At the hybrid DFT (HSE06) level, NaB7C2 in P4/mmm, #123 shows a computed VBM–CBM gap of 0.86 eV. At the DFT (r2SCAN) level, YIrZn4 in F-43m, #216 shows a rigidity modulus of 67.4 GPa, an elastic modulus of 173 GPa, a ν of 0.28, a density ρ of 9.84 g/cm³, a bulk modulus under hydrostatic loading of 133 GPa and an elastic anisotropy index Aᵁ of 0.01. According to r2SCAN+DMFT at 600 K with a fixed double counting, Mn4FeS5 in P4/nmm (double counting: fixed, bands: r2scan, kelvin: 600) has a relative resistivity variation (assumed scattering rate 1/τ → 0.1/τ) of 19 %, a DMFT-calculated S²/ρ in the PM phase at 600 K of 4.1 μW/(cm K²) and an electronic contribution to the thermal conductivity of the paramagnetic phase at 600 K (DMFT) of 2.3 W/(m·K). According to r2SCAN+rVV10, Ba3Ag2Zn2P4 in P-3m1, #164 (at T = 300 K) has a κL,a of 2.5 W/(m·K), a κ_lat (b axis) of 2.5 W/(m·K) and a LTC along the c-axis of 1.9 W/(m·K). According to r2SCAN+rVV10, Sr2Rh2Br in P63/mmc, #194 has a wavelength at the reflectance minimum of 400 nm and a reflectance at the local minimum of the reflection spectrum of 36 %. At the DFT (r2SCAN) level, beta-W-type Nb3In shows a CIE L* of 80, an a* value of 5, a CIELAB b* of 1 and a CIELAB chroma C* of 5. At the hybrid DFT (HSE06) level, In5AlAs6 in P3m1 (-2.25% uniaxial strain along [1-100]) shows a mean atomic volume of 27.2 Å^3/atom. According to DFT (r2SCAN), LiMgAlH6 in P321 has a mean Li Bader volume of 3.4 Å^3, a mean Mg Bader volume of 5.9 Å^3, a mean Al Bader volume of 4.4 Å^3 and a mean H Bader volume of 10.9 Å^3. According to SevenNet-0+D3(BJ) (machine-learned potential), In2AlP2As in Cm, #8 (at p = 0.5 GPa) has a lowest optical phonon frequency at Γ (imaginary shown as negative) of 43.63 1/cm. According to DFT (r2SCAN), SrNi2P2 in P4/nmm, #129 has a real part ε1 of the complex permittivity for 633 nm light of -4.3 and a dielectric loss factor ε″ at 633 nm wavelength of 9.4. At the r2SCAN+rVV10 level, KCuPaTe3 in Cmcm, #63 shows a Cu quadrupolar coupling magnitude of 1.36 MHz and a position of the highest-frequency peak in the copper NQR spectrum of 0.689 MHz. According to a dielectric-dependent hybrid + SOC, the junction between β-Ga2O3 and β-AlGaO3 on a (−201) β-Ga2O3 substrate (remark: this method failed a lab check: barrier for holes) has a valence-band edge of β-Ga2O3 above that of β-AlGaO3 of 0.154 eV.